Compound	Space group	Method	Result
Sb₂STe₂	Cm, No. 8	MACE-MPA-0+D3(BJ) (machine-learned potential)	unit cell volume (Z = 4) 575.0 Å³; volume per atom 28.75 Å³
BaSrGa2Al2	P4mm	r2SCAN	unit cell volume 158.9 Å³; number of atoms in the cell 6